[HSE06+D3] Te3SeO8 [P-1]: unit-cell volume (Z = 2) = 345.1 Å³, volume per atom = 14.38 Å³
[PET-OMat-S (machine-learned potential)] SiGe [P6_3mc]: unit-cell volume (8 atoms) = 175.6 Å³